r²SCAN+rVV10 predicts that Cs₁₀Mg₇Zn₃As₁₀ (Pmm2) has a total spin moment per formula unit of 0.00 μB.
r2SCAN gives SrGd₂O₄ (Pnma) a magnetic moment of 0.00 μB/formula unit.